Calculated properties

According to PET-MAD-S 1.6+D3(BJ) (machine-learned potential), icosahedral boron arsenide (B6As) has a unit-cell volume (hexagonal axes) of 382.7 Å³ and a number of formula units Z of 6.
According to LDA, tetragonal ScRh2Ni intermetallic (P4/mmm, tetragonal) has a volume of the unit cell (Z = 1) of 53.69 Å³ and a volume per atom of 13.42 Å³.
At the PET-OMat-S (machine-learned potential) level, trigonal Na2CeN2 (sodium cerium nitride) (P-3m1, trigonal) shows a cell volume of 79.49 Å³, a number of formula units Z of 1 and a volume per atom of 15.90 Å³.
According to GFN1-xTB (tight binding), trigonal Nb2S3Se (P3m1, trigonal) has a conventional cell volume of 99.02 Å³ and a number of atoms in the cell of 6.
At the r²SCAN level, orthorhombic NaMg2InS4 (sodium magnesium indium sulfide) (Cmmm, orthorhombic) shows a volume of the unit cell of 306.2 Å³, a number of formula units Z of 2 and a volume per atom of 19.14 Å³.
At the r2SCAN+U level, monoclinic Li3NiF6 (lithium nickel fluoride) (C2/m, monoclinic) shows a volume of the unit cell (Z = 4) of 373.2 Å³.
According to PET-MAD-S 1.6 (machine-learned potential), monoclinic Hf2GaSi2 (hafnium gallium silicide) (C2/m, monoclinic) has a unit cell volume of 168.6 Å³ and a number of atoms in the cell of 10.
According to vdW-DF3-opt2, h-ditungsten trinitride has a unit-cell volume (Z = 2) of 111.7 Å³ and a volume per atom of 11.17 Å³.